First-principles data

YAlN$_{2}$ (P3m1) by MGGAC => mean electron mass 0.28 m_e
Rb3Ce2ScTe6 (C2/m) by r2SCAN+rVV10 => mean electron mass 5.20 m_e
SrTeO4 (P2/c) by r2SCAN => mean electron mass 0.58 m_e
CaLaPH$_{2}$ (Cmcm) by r2SCAN => mean electron mass 0.42 m_e
Tl$_{3}$PaBr$_{7}$ (Cm) by r2SCAN+rVV10 => mean electron mass 31.00 m_e
RbAgSn$_{2}$Br$_{6}$ (R3) by r2SCAN+rVV10 => mean electron mass 0.86 m_e
InCrF6 (C2/m) by r2SCAN+U+rVV10 => mean electron mass 2.00 m_e
C$_{7}$H$_{9}$CuMo$_{3}$N$_{5}$O$_{10}$ (P2$_{1}$/m) by r2SCAN+rVV10 => mean electron mass 13.00 m_e
LiAgCo$_{2}$F$_{8}$ (Cmmm) by r2SCAN+U => mean electron mass 0.85 m_e
MgZnTeSe (R3m) by r2SCAN+rVV10 => mean electron mass 0.17 m_e
LaI$_{2}$Cl (Cmcm) by r2SCAN+rVV10 => mean electron mass 2.70 m_e
Ge7S5SeTe (R3m) by r2SCAN => mean electron mass 0.28 m_e
Ga3Al5PAs7 (R3m), at 4.5 GPa by MVS => mean electron mass 0.33 m_e
Ba$_{4}$AsSbBr$_{2}$ (P2/m) by r2SCAN (remark: doubtful) => mean electron mass 0.44 m_e
NiGeF$_{6}$ (R$\bar{3}$) by HISS => mean electron mass 1.81 m_e
K$_{2}$Ag$_{2}$PaSe$_{4}$ (C2/m) by r2SCAN+rVV10 => mean electron mass 4.20 m_e
SrGaH$_{4}$I (C2/m) by r2SCAN => mean electron mass 0.78 m_e
FeBi$_{2}$F$_{8}$ (C2/m) by r2SCAN+rVV10 => mean electron mass 1.73 m_e
BiAuOS (P21) by r2SCAN => mean electron mass 0.62 m_e
K$_{3}$SmEr$_{2}$O$_{6}$ (C2/m) by r2SCAN => mean electron mass 0.69 m_e
C$_{12}$H$_{10}$O$_{4}$S$_{2}$ (P$\bar{1}$) by r2SCAN+rVV10 => mean electron mass 3.60 m_e
Cs$_{4}$Be$_{3}$O$_{5}$ (C2/c) by r2SCAN => mean electron mass 0.45 m_e
Li$_{3}$AgSr$_{4}$As$_{4}$ (I$\bar{4}$2m) by SOGGA (remark: doubtful) => mean electron mass 0.26 m_e
HoHSe (P$\bar{6}$m2) by r2SCAN => mean electron mass 0.26 m_e
Sr$_{3}$CaS$_{3}$O (Amm2) by HSE06 => mean electron mass 0.53 m_e
LaTaN$_{3}$ (P1) by r2SCAN => mean electron mass 0.91 m_e
Cs$_{2}$SrMnI$_{6}$ (Fm$\bar{3}$m) by PBEsol => mean electron mass 1.59 m_e
KH$_{2}$PO$_{2}$ (potassium phosphinate) (C2/c) by r2SCAN => mean electron mass 1.20 m_e
NbOCl$_{3}$ (niobium(V) oxychloride) (P$\bar{4}$2$_{1}$m) by r2SCAN+rVV10 => mean electron mass 14.00 m_e
C$_{10}$H$_{8}$N$_{2}$O$_{4}$S (P$\bar{1}$) by r2SCAN+rVV10 => mean electron mass 9.10 m_e
NaAuUTe$_{3}$ (Cmcm) by r2SCAN+rVV10 => mean electron mass 2.00 m_e
Ca2SnO4 (Pbam), +3% biaxial strain in the (010) plane, other dimensions held by r2SCAN => mean electron mass 0.37 m_e